compound & space group & method & result \\
\hline
orthorhombic Ti₃WN₆ & Fdd2, no. 43 & DFT-r2SCAN & unit cell volume (Z = 8) 881.6 Å³; volume per atom 11.02 Å³ \\
cubic copper tantalum telluride & P-43m, no. 215 & r²SCAN+rVV10 & unit cell volume (8 atoms) 205.7 Å³ \\
monoclinic AlTlBiAsTe₄ & P2/m, no. 10 & PET-OMat-S (machine-learned potential) & unit cell volume (Z = 1) 247.3 Å³ \\
CuAl2-type In₂Cu & I4/mcm, no. 140 & SevenNet-0 (machine-learned potential) & unit cell volume (12 atoms) 244.9 Å³ \\
tetragonal Y₂MgCu₂ & P4/mbm, no. 127 & DFT-r2SCAN & unit cell volume 215.7 Å³; number of atoms in the cell 10; volume per atom 21.57 Å³ \\
rhombohedral AgIn₂F₇ & R-3m, no. 166 & vdW-DF-cx & unit cell volume (hexagonal axes) 410.3 Å³; number of atoms in the cell 30 \\
rhombohedral HgHfCl₆ & R-3, no. 148 & DFT-r2SCAN & unit cell volume (hexagonal axes, 24 atoms) 616.6 Å³ \\
PtC2O4 & P21/c & r²SCAN+rVV10 & unit cell volume (14 atoms) 170.4 Å³ \\
Cu2B2SeS3 & C2 & DFT-r2SCAN & unit cell volume 235.4 Å³; number of formula units Z 2; volume per atom 14.71 Å³ \\
orthorhombic ZrTiIr & Imma, no. 74 & DFT-r2SCAN & unit cell volume 210.3 Å³; number of formula units Z 4 \\
orthorhombic ZnPdP₂O₇ & Imma, no. 74 & DFT-r2SCAN & unit cell volume (44 atoms) 484.4 Å³; volume per atom 11.01 Å³ \\
CuIrS2 & C2/m & PET-OMAD-S (machine-learned potential) & unit cell volume (16 atoms) 261.7 Å³ \\